Simulation summary

KCd2SbBr8 (P2/m) was studied in r2SCAN+rVV10, where its field gradient Vzz (Sb) equals 6.19 ×10²¹ V/m², its field gradient's asymmetry (Sb) equals 0.05, its quadrupole coupling size (Sb) equals 81.2 MHz and its highest NQR line (Sb) equals 24.4 MHz.
Within r2SCAN+rVV10, Ga2Sn2Bi (P4/mbm) is found to have a field gradient Vzz (Ga) of -2.69 ×10²¹ V/m², a field gradient's asymmetry (Ga) of 0.78, a quadrupole coupling size (Ga) of 11.1 MHz, a highest NQR line (Ga) of 6.10 MHz, a field gradient Vzz (Sn) of 5.84 ×10²¹ V/m² and a field gradient's asymmetry (Sn) of 0.10.